{"formula": "gamma-germanium nitride", "case": "(100) facet, terminated by a half layer of Ge over Ge2N4, from the bulk band edges", "xc": "r2SCAN", "surface IP [eV]": 6.47}
{"formula": "Mg2AsN3", "sg": "Cmc21", "case": "(100) surface", "xc": "r2SCAN", "surface IP [eV]": 4.50}
{"formula": "Ag2PdO2", "sg": "C2/m", "case": "(110) surface, 5.6 Å film", "xc": "HSE06", "surface IP [eV]": 6.10}
{"formula": "Zn3BeTe4", "sg": "#215", "case": "(110) facet, terminated by ZnBeTe2 over Te, from the bulk band edges", "xc": "r2SCAN+rVV10", "surface IP [eV]": 5.44}
{"formula": "Al5P2Sb3", "sg": "Imm2", "case": "(100) surface, 4.2 Å film", "xc": "HSE06", "surface IP [eV]": 5.91}
{"formula": "Ca4Te3S", "sg": "#160", "case": "(11-20) facet", "xc": "r2SCAN+rVV10", "surface IP [eV]": 4.90}
{"formula": "γ-selenium dioxide", "case": "(110) facet", "xc": "r2SCAN+rVV10", "surface IP [eV]": 7.53}
{"formula": "CsTbS2", "sg": "#166", "case": "(10-14) facet, terminated by S over CsTb, from the bulk band edges", "xc": "r2SCAN+rVV10", "remark": "4f levels left out", "surface IP [eV]": 4.67}
{"formula": "hexagonal YAlO3", "sg": "P63/mmc", "case": "(10-10) surface", "xc": "r2SCAN", "surface IP [eV]": 5.50}
{"formula": "SrNi2F6", "sg": "#162", "case": "(10-10) facet, terminated by SrF2 over Ni, from the bulk band edges", "xc": "r2SCAN+U", "surface IP [eV]": 6.28}
{"formula": "Tl2CdGeTe4", "sg": "I-42m", "case": "(100) surface, ending in 2 Te over Tl2CdGe, from the bulk band edges", "xc": "r2SCAN+rVV10", "surface IP [eV]": 5.27}
{"formula": "tetragonal CaTiO3", "sg": "I4/mcm", "case": "(001) surface, ending in TiO2 over CaO, from the bulk band edges", "xc": "HSE06", "surface IP [eV]": 7.23}
{"formula": "HfTa2Co2CuInSn2", "sg": "#44", "case": "(110) facet, nonmagnetic calculation", "xc": "r2SCAN", "surface IP [eV]": 4.14}
{"formula": "FrCrSe2", "case": "(11-20) film, about 8 Å thick (on the ordered crystal's own axes), with Na for the outermost Fr", "xc": "PBEsol", "IP [eV]": 3.89}
{"formula": "calcium thiogallate (CaGa2S4)", "sg": "#14", "case": "(120) facet", "xc": "r2SCAN", "surface IP [eV]": 5.75}
{"formula": "Sr3PdIrO6", "sg": "#15", "case": "(110) facet, terminated by O over Sr, from the bulk band edges", "xc": "HSE06", "surface IP [eV]": 4.08}